DFT results

Q: What does r²SCAN+rVV10 give for the NaInSe2 (01-12)/BaCu2S2 (101) interface?
A: The work of separation is 1.12 J m⁻², the minimum distance across the interface d_min is 2.41 angstrom and the interface dipole potential is 0.13 eV.

Q: What does r²SCAN+rVV10 give for Cs2CeSe2I2 (I4/mmm)?
A: The shortest Ce–Se bond length is 2.78 angstrom, the shortest Ce–I bond length is 3.15 angstrom and the shortest Cs–Se bond length is 3.75 angstrom.

Q: What does r2SCAN meta-GGA give for La2TiPt3Ge4 (P-4m2, No. 115)?
A: The free-carrier plasma frequency is 3.05 eV, the root-mean-square Fermi velocity is 3.97 ×10⁵ m/s, the ρ·λ is 25.3 ×10⁻¹⁶ Ω m², the lowest plasma frequency ωp is 1.06 eV, the plasma frequency along the direction where it is highest is 3.66 eV and the best-axis ρλ is 18.4 ×10⁻¹⁶ Ω m².

Task: estimate the HSE06 hybrid DFT result for the (010) surface plane of YCuSTe (P2_1/c, No. 14) (d_slab = 11.0 Å).
Answer: surface energy per unit area 0.8 J m⁻²